First-principles data

Task: estimate the rev-vdW-DF2 result for trigonal WMo$_{3}$SSe$_{7}$ (space group P3m1, #156).
Answer: volume of the unit cell 242.1 Å³, number of atoms in the cell 12 and volume per atom 20.18 Å³